CuGaSeTe (No. 9) was studied in r2SCAN+rVV10, where its hydrostatic pressure coefficient of the energy gap equals 72.1 meV/GPa, its calculated derivative of the band gap with respect to ln V equals -4.66 eV, its calculated dE_g^dir/d ln V equals -4.66 eV and its bulk modulus B equals 64.7 GPa.